Simulation summary

monoclinic Mn$_{5}$O$_{8}$ [C2/m], at 600 K by r2SCAN+U => median heat-carrier MFP 21 nm, v$_{median}$ of heat-carrying phonons 4.1 km s⁻¹, median phonon lifetime (heat-carrying modes) 4.8 ps
hexagonal BaOTeZn [P6$_{3}$mc], at 300 K by r2SCAN+rVV10 => median heat-carrier MFP 29 nm, v$_{median}$ of heat-carrying phonons 1.7 km s⁻¹, median phonon lifetime (heat-carrying modes) 16 ps
orthorhombic CaO$_{3}$Pt [Cmcm], at 300 K by DFT (r2SCAN) => median heat-carrier MFP 49 nm, v$_{median}$ of heat-carrying phonons 3.2 km s⁻¹, median phonon lifetime (heat-carrying modes) 14 ps
rhombohedral NiPS$_{3}$ [R-3], at 300 K by r2SCAN+rVV10 => median heat-carrier MFP 53 nm, v$_{median}$ of heat-carrying phonons 3.6 km s⁻¹, median phonon lifetime (heat-carrying modes) 13 ps
monoclinic Ba$_{2}$Br$_{6}$Cd [P2$_{1}$/c], at 300 K by r2SCAN+rVV10 => median heat-carrier MFP 17 nm, v$_{median}$ of heat-carrying phonons 1.4 km s⁻¹, median phonon lifetime (heat-carrying modes) 11 ps
triclinic InSe$_{3}$ [P1], at 300 K by r2SCAN+rVV10 => median heat-carrier MFP 22 nm, v$_{median}$ of heat-carrying phonons 1.4 km s⁻¹, median phonon lifetime (heat-carrying modes) 13 ps
orthorhombic As$_{2}$K$_{2}$Pt [Cmcm], at 300 K by r2SCAN+rVV10 => median heat-carrier MFP 18 nm, v$_{median}$ of heat-carrying phonons 1.5 km s⁻¹, median phonon lifetime (heat-carrying modes) 11 ps
orthorhombic Mg$_{3}$MoN$_{4}$ [Pmn2$_{1}$], at 300 K by DFT (r2SCAN) => median heat-carrier MFP 150 nm, v$_{median}$ of heat-carrying phonons 4.0 km s⁻¹, median phonon lifetime (heat-carrying modes) 33 ps
rhombohedral BiFeIn$_{2}$O$_{6}$ [R3], at 300 K by r2SCAN+U => median heat-carrier MFP 62 nm, v$_{median}$ of heat-carrying phonons 2.6 km s⁻¹, median phonon lifetime (heat-carrying modes) 17 ps
Sr3ZnPdO6 [R-3c], at 300 K by DFT (r2SCAN) => median heat-carrier MFP 13 nm, v$_{median}$ of heat-carrying phonons 3.0 km s⁻¹, median phonon lifetime (heat-carrying modes) 3.8 ps
monoclinic B$_{2}$BeNa$_{2}$O$_{5}$ [C2/c], at 600 K by DFT (r2SCAN) => median heat-carrier MFP 2.1 nm, v$_{median}$ of heat-carrying phonons 3.0 km s⁻¹, median phonon lifetime (heat-carrying modes) 0.70 ps
defect chalcopyrite Al$_{2}$HgS$_{4}$, at 600 K by DFT (r2SCAN) => median heat-carrier MFP 12 nm, v$_{median}$ of heat-carrying phonons 2.0 km s⁻¹, median phonon lifetime (heat-carrying modes) 6.6 ps
monoclinic FeGe$_{2}$MgO$_{6}$ [C2/c], at 600 K by r2SCAN+U => median heat-carrier MFP 31 nm, v$_{median}$ of heat-carrying phonons 3.5 km s⁻¹, median phonon lifetime (heat-carrying modes) 7.4 ps
monoclinic C$_{3}$LiN$_{3}$O$_{3}$Sr [C2/c], at 600 K by DFT (r2SCAN) => median heat-carrier MFP 6.4 nm, v$_{median}$ of heat-carrying phonons 2.7 km s⁻¹, median phonon lifetime (heat-carrying modes) 1.9 ps
Tb3CuSnS7 [P63], at 600 K by DFT (r2SCAN) => median heat-carrier MFP 11 nm, v$_{median}$ of heat-carrying phonons 1.9 km s⁻¹, median phonon lifetime (heat-carrying modes) 5.0 ps
triclinic B$_{3}$Ba$_{2}$O$_{9}$ScZn [P-1], at 600 K by DFT (r2SCAN) => median heat-carrier MFP 21 nm, v$_{median}$ of heat-carrying phonons 2.7 km s⁻¹, median phonon lifetime (heat-carrying modes) 5.8 ps
orthorhombic O$_{7}$Si$_{2}$SrTi [Cmcm], at 600 K by DFT (r2SCAN) => median heat-carrier MFP 1.7 nm, v$_{median}$ of heat-carrying phonons 3.1 km s⁻¹, median phonon lifetime (heat-carrying modes) 0.63 ps
rhombohedral MgO$_{3}$Pt [R3c], at 600 K by DFT (r2SCAN) => median heat-carrier MFP 49 nm, v$_{median}$ of heat-carrying phonons 3.3 km s⁻¹, median phonon lifetime (heat-carrying modes) 14 ps
hexagonal BeO [P6$_{3}$/m], at 600 K by DFT (r2SCAN) => median heat-carrier MFP 42 nm, v$_{median}$ of heat-carrying phonons 6.1 km s⁻¹, median phonon lifetime (heat-carrying modes) 5.6 ps
Sr$_{4}$AsPBr$_{2}$ [P2/m, No. 10], T = 600 K by r2SCAN+rVV10 => median heat-carrier MFP 6.9 nm, v$_{median}$ of heat-carrying phonons 1.8 km s⁻¹, median phonon lifetime (heat-carrying modes) 3.3 ps
tetragonal BaFMnSb [P4/nmm], at 300 K by r2SCAN+rVV10 => median heat-carrier MFP 31 nm, v$_{median}$ of heat-carrying phonons 2.0 km s⁻¹, median phonon lifetime (heat-carrying modes) 14 ps
triclinic B$_{6}$InMnO$_{18}$Sr$_{6}$ [P-1], at 300 K by r2SCAN+U => median heat-carrier MFP 31 nm, v$_{median}$ of heat-carrying phonons 3.1 km s⁻¹, median phonon lifetime (heat-carrying modes) 6.4 ps
LiCo5S8 [F-43m], at 600 K by DFT (r2SCAN) => median heat-carrier MFP 72 nm, v$_{median}$ of heat-carrying phonons 3.1 km s⁻¹, median phonon lifetime (heat-carrying modes) 16 ps
cubic Be$_{17}$Ca$_{12}$O$_{29}$ [F-43m], at 300 K by DFT (r2SCAN) => median heat-carrier MFP 46 nm, v$_{median}$ of heat-carrying phonons 4.7 km s⁻¹, median phonon lifetime (heat-carrying modes) 9.8 ps